When AlAsO₄ (aluminum arsenate) (P3₁21) is calculated with r²SCAN, the volume of the unit cell (Z = 3) is 247.3 Å³. We ran PBEsol on NaBrF₂ (R-3m) and found that its unit cell volume (hexagonal axes) is 218.2 Å³ and its number of atoms in the cell is 12. We ran r²SCAN on TiCo2Ge (Fm-3m) and found that its unit cell volume (16 atoms) is 195.5 Å³. We ran PBEsol on Mg₂Cd₃Te₅ (R3m) and found that its unit cell volume (hexagonal axes) is 1015 Å³, its number of formula units Z is 3 and its volume per atom is 33.84 Å³. We ran PBE on H-lanthanum borate (P2₁/m) and found that its unit cell volume (10 atoms) is 131.4 Å³. We ran LDA on BAlAsSb (R3m) and found that its unit cell volume (hexagonal axes) is 240.3 Å³, its number of atoms in the cell is 12 and its volume per atom is 20.02 Å³. When TiMo₂Co (Imm2) is calculated with EAM (force field), the volume of the conventional unit cell (8 atoms) is 122.2 Å³. We ran LDA on MgRh₂Ga (Fm-3m) and found that its unit cell volume (Z = 4) is 215.4 Å³ and its volume per atom is 13.46 Å³.